Computed values

crystal, space group, method, result
ThPtP, "P-6m2, hexagonal", DFT (r2SCAN), volume of the conventional unit cell 61.35 Å³; number of atoms in the cell 3
BaAlH4I, "C2/m, monoclinic", DFT (r2SCAN), volume of the conventional unit cell (Z = 4) 567.0 Å³
Sr3MgZrO6, "R-3c, rhombohedral", DFT (r2SCAN), "volume of the conventional unit cell (hexagonal axes, 66 atoms) 960.3 Å³; volume per atom 14.55 Å³"
Cs6K2O, I4/mmm, r2SCAN+rVV10, volume of the conventional unit cell (18 atoms) 1409 Å³
Sc4InAl, "P-6m2, hexagonal", DFT (r2SCAN), volume of the conventional unit cell 133.0 Å³; number of formula units Z 1
AgAu8Zn2, "C2/m, monoclinic", DFT (r2SCAN), volume of the conventional unit cell (Z = 2) 371.6 Å³
SrAg2Y, "Fm-3m, cubic", WC, volume of the conventional unit cell 399.8 Å³; number of atoms in the cell 16
WO3, P4/nmm, LAK, volume of the conventional unit cell 113.4 Å³; number of atoms in the cell 8
Zr4TiN4, "C2/m, monoclinic", DFT (r2SCAN), volume of the conventional unit cell (Z = 2) 232.0 Å³
Ta5Ni4P4, "I4/m, tetragonal", DFT (PBE), volume of the conventional unit cell (Z = 2) 348.9 Å³
TiCo2Al, "P4/mmm, tetragonal", DFT (PBE), volume of the conventional unit cell (4 atoms) 50.11 Å³
BaCaCu4Si4, Cmmm, DFT (PBEsol), volume of the conventional unit cell 340.4 Å³; number of formula units Z 2; volume per atom 17.02 Å³
TiPt3, "P63/mmc, hexagonal", DFT (r2SCAN), volume of the conventional unit cell (8 atoms) 120.6 Å³; volume per atom 15.07 Å³
NiSi, "C2/m, monoclinic", DFT (r2SCAN), volume of the conventional unit cell (Z = 8) 189.7 Å³
NaPtSb, "P63mc, hexagonal", r2SCAN+rVV10, volume of the conventional unit cell (6 atoms) 118.3 Å³
MgSnO3, "C2/m, monoclinic", rigid-ion Morse (force field), volume of the conventional unit cell 239.3 Å³; number of atoms in the cell 20; volume per atom 11.97 Å³
AgZn2InS4, "P3m1, trigonal", r2SCAN+rVV10, volume of the conventional unit cell (8 atoms) 157.2 Å³
Pd9CuSn2, "P4/mmm, tetragonal", DFT (PBEsol), volume of the conventional unit cell 181.1 Å³; number of atoms in the cell 12
MgVO2, "P2/c, monoclinic", DFT (r2SCAN), volume of the conventional unit cell (16 atoms) 152.5 Å³
Heusler Cu2ZrAl, -, DFT (r2SCAN), volume of the conventional unit cell (16 atoms) 239.0 Å³; volume per atom 14.94 Å³
W2C, P-31m, MACE-MPA-0 (machine-learned potential), volume of the conventional unit cell 114.7 Å³; number of atoms in the cell 9
Ga2Al3P5, "R3m, rhombohedral", BLYP, volume of the conventional unit cell (hexagonal axes) 663.8 Å³; number of formula units Z 3
Rh3Pd3Sn2Ge, "P-62m, hexagonal", DFT (r2SCAN), volume of the conventional unit cell (9 atoms) 144.9 Å³
CrSI, P42/mmc, DFT (r2SCAN), volume of the conventional unit cell 295.8 Å³; number of atoms in the cell 12